## FeCo<sub>7</sub> in Pmmm, No. 47
GAM results
net moment per formula unit: 15.17 μB